## Eu$_{3}$IrO$_{7}$ in Cmcm, #63
r2SCAN meta-GGA results
mean net atomic charge of Eu from Bader analysis: 2.05 e
mean net atomic charge of Ir from Bader analysis: 2.09 e
mean net atomic charge of O from Bader analysis: -1.17 e

## Ta2V3B6 in Cmmm
r2SCAN meta-GGA results
mean net atomic charge of Ta from Bader analysis: 1.15 e
mean net atomic charge of V from Bader analysis: 1.14 e
mean net atomic charge of B from Bader analysis: -0.95 e